Calculated properties

Within r2SCAN+U, Fe3MoO6 (R-3, no. 148) is found to have a maximum magnetic moment on an individual atom of 3.90 μB, a μ0M of 0.00 T and a ferromagnetic stabilization energy relative to the lowest competing magnetic order of -286.8 meV per magnetic atom.

BaSr3Co4O12(01-1) (P1, no. 1) (top layer BaSr, then 2 O, from the bulk band edges) was studied in r2SCAN+U, where its E_vac − E_VBM equals 4.35 eV.

Within r2SCAN+rVV10, SrCaLa2S4 (P2/m, no. 10) is found to have an imaginary part of the interband dielectric function at 3 eV of 0.94 and an imaginary part of the interband dielectric function at 5 eV of 3.4.

Within r²SCAN, La3IrPt2Zn3 (P-62m, no. 189) is found to have an energy width ΔE of the hyperbolic window of 0.00 eV and a mean imaginary dielectric constant ε₂ due to interband transitions at wavelengths of 800 to 2500 nm of 44.